Calculated properties

[DFT (r2SCAN)] (0001) rhombohedral BaZr(BO₃)₂ surface (space group R3̄c, rhombohedral): surface ionization energy = 4.24 eV
[DFT (r2SCAN)] ErAgTe2 (space group P-421m) (remark: signs depend on the cell's orientation): second-harmonic coefficient (d14) = -3.14 pm/V
[anisotropic Eliashberg theory in r2SCAN] cubic intermetallic NiBe₃ (space group Fm3̄m, cubic), spin-orbit: if heavy: superconducting temperature by anisotropic Eliashberg theory in r2SCAN, with any correction for spin-orbit coupling = 1.9 K
[HSE06 with spin–orbit coupling] tetragonal Cs₃TiF₇ (cesium titanium fluoride) (space group P4/mbm, tetragonal), p-type carriers: Seebeck coefficient at 600 K (doping 1e+18 per cm³) = 836 μV/K, Seebeck coefficient at 600 K (doping 1e+19 per cm³) = 638 μV/K, Seebeck coefficient at 600 K (doping 1e+20 per cm³) = 439 μV/K, Seebeck coefficient at 600 K (doping 1e+21 per cm³) = 238 μV/K
[r2SCAN and r2SCAN+rVV10] tetragonal Sr(PF₆)₂ (space group P4̄m2, tetragonal): electronic permittivity = 1.83, refractive index = 1.35, birefringence = 0.002, reflectance below the gap = 0.022, electronic polarisability = 10.5 Å³ per formula unit, highest polar longitudinal frequency = 970 cm-1
[DFT (r2SCAN)] orthorhombic Ag₂BiO₃ (silver bismuth oxide) (space group Pnn2, orthorhombic): electrons per atom (filled shells, Ag 4d) = 9.8, band centre from the valence band top (filled shells, Ag 4d) = -2.86 eV, electrons per atom (filled shells, Bi 6s) = 1.4, band centre from the valence band top (filled shells, Bi 6s) = -9.13 eV, electrons per atom (filled shells, Bi 6p) = 1.2, band centre from the valence band top (filled shells, Bi 6p) = -4.77 eV
[r2SCAN+rVV10] trigonal BiScTeO₆ (space group P3̄1c, trigonal): calculated band gap = 2.59 eV
[DFT (r2SCAN)] Nb3As2 (space group P4/m): plasma frequency = 2.69 eV, rms Fermi velocity = 3.00 ×10⁵ m/s, resistivity times mean free path = 22.5 ×10⁻¹⁶ Ω m², lowest plasma frequency = 2.33 eV, highest plasma frequency = 2.86 eV, resistivity times mean free path along best axis = 21.2 ×10⁻¹⁶ Ω m²
[diffusion Monte Carlo on cohesion (with LDA's fixed nodes, against r2SCAN+rVV10)] Sr(H2PO2)2 (space group C2/c): correction by diffusion Monte Carlo to the cohesive energy = -0.04 eV per atom
[DFT (r2SCAN)] tetragonal intermetallic PdSn₂ (space group I4₁/acd, tetragonal): cohesive energy = 3.84 eV per atom
[r2SCAN+rVV10 shifted to the HSE06 gap] triclinic C₁₃H₁₁ClN₂O₂ (space group P1̄, triclinic): refractive index at long wavelengths = 1.94, electronic permittivity = 3.77, refractive index at 589 nm = 2.11, birefringence at long wavelengths = 0.735, birefringence at 589 nm = 1.001, onset of direct absorption at 1 per μm = 2.53 eV
[DFT-PBEsol] tetragonal Sc₅Al₃N₈ (scandium aluminum nitride) (space group P4mm, tetragonal), neutral N vacancy (site 5 of 6), 32-atom cell (remark: doubtful: the moment doesn't fit the electron count, so bands are partly filled on this k-mesh): net spin moment of the cell = 0.503 μB, largest spin moment on one atom = 0.047 μB
[HSE06 with spin–orbit coupling] tetragonal BeCdSi₂As₄ (space group I4̄, tetragonal), electron transport: highest power factor over relaxation time (300 K) = 16 ×10¹⁰ W/(m K² s), highest power factor over relaxation time (600 K) = 54 ×10¹⁰ W/(m K² s), highest power factor over relaxation time (900 K) = 99 ×10¹⁰ W/(m K² s)
[HSE06+D3(BJ)] Hf3TiSe8 (space group R-3m), on the lattice of Hf3ZrSe8: onset of strong absorption (10 per μm) = 1.871 eV, reflectance at 589 nm = 37.33 %, refractive index at 589 nm = 3.950, extinction coefficient at 589 nm = 0.841, refractive index at 193 nm = 2.139, extinction coefficient at 193 nm = 1.748
[DFT (r2SCAN)] rhombohedral ScZr₄Se₈ (scandium zirconium selenide) (space group R3̄m, rhombohedral), neutral Zr vacancy, site 3b at 0 0 0.5, Zr-rich: unrelaxed formation energy = 2.39 eV, change of net moment = 0.0 μB
[DFT (r2SCAN)] PbCdUO6 (space group Cmmm), (100) surface: surface ionization energy = 6.94 eV
[DFT (r2SCAN)] InAl3PAs3 (space group Pmm2), at 4 GPa: lowest optical phonon at the zone centre (negative if imaginary) = 57.78 cm⁻¹, mean electronic relative permittivity = 8.492, long-wavelength refractive index (mean over directions) = 2.914
[r2SCAN+U+rVV10] FeBAs2O6 (space group C2/c), at 300 K: frequency below which heat is carried (50%) = 57 cm-1, frequency below which heat is carried (90%) = 228 cm-1
[mTASK] trigonal MgZnS₂ (magnesium zinc sulfide) (space group P3m1, trigonal), 3 + 3 superlattice: hole mass (harmonic mean over directions) = 0.722 m_e
[rVV10] rhombohedral Ni₃TeO₆ (space group R3, rhombohedral): longitudinal speed of sound = 6.52 km/s, transverse speed of sound = 3.39 km/s, Debye temperature = 511 K
[DFT (r2SCAN)] orthorhombic intermetallic CaNi₂Cu₁₀ (space group Fmmm, orthorhombic): resistivity times mean free path along worst axis = 13.2 ×10⁻¹⁶ Ω m²
[HSE06 with spin–orbit coupling] tetragonal TlS (space group I4/mcm, tetragonal): undoped Seebeck coefficient (600 K) = -235 μV/K, undoped Seebeck coefficient (900 K) = -168 μV/K
[DFT-PBEsol] orthorhombic Ag₄CdHgBr₈ (silver cadmium mercury bromide) (space group Amm2, orthorhombic): onset of strong absorption (10 per μm) = 2.800 eV, reflectance at 589 nm = 16.60 %, refractive index at 589 nm = 2.325, extinction coefficient at 589 nm = 0.309, refractive index at 193 nm = 2.472, extinction coefficient at 193 nm = 0.875
[hybrid DFT (HSE06)] triclinic CdAuO₂ (cadmium gold oxide) (space group P1̄, triclinic): calculated band gap = 2.16 eV
[hybrid DFT (HSE06)] C9H14Br5Cu2N (space group P-1): calculated band gap = 1.97 eV
[DFT (r2SCAN)] (011̄2) rhombohedral NaSr₃SbO₆ surface (space group R3̄c, rhombohedral), outermost layer a half-occupied layer of NaSr, subsurface O, from the bulk band edges: surface ionization energy = 3.25 eV
[DFT (r2SCAN)] monoclinic CsAc(SO₄)₂ (space group P2₁/m, monoclinic): electron mass (along b) = 0.50 m_e, electron mass (at 7° from the normal to the bc plane) = 0.51 m_e, electron mass (at 7° from c) = 0.52 m_e
[r2SCAN+U shifted to the HSE06 gap] orthorhombic CaMn₂O₄ (calcium manganese oxide) (space group Cmcm, orthorhombic): onset of direct absorption at 10 per μm = 1.77 eV, efficiency of an ideal solar cell 0.5 μm thick by direct absorption = 29.6 %
[DFT (r2SCAN)] orthorhombic intermetallic CuZn₃ (space group Cmcm, orthorhombic): states at the Fermi level = 0.21 per eV per atom
[DFT (r2SCAN)] monoclinic CaPO₃ (space group P2₁/c, monoclinic): volume = 15.4 Å³ per atom
[r2SCAN+rVV10] P6₃/mmc Tm(101̄1)/Pmc2₁ AlInN₂(010) [wurtzite (10-10)] interface (remark: this method failed a lab check: work of separation): work of separation = 3.21 J/m²
[DFT (r2SCAN)] tetragonal intermetallic SrRhAuGa₂ (space group P4/nmm, tetragonal): states at the Fermi level = 0.43 per eV per atom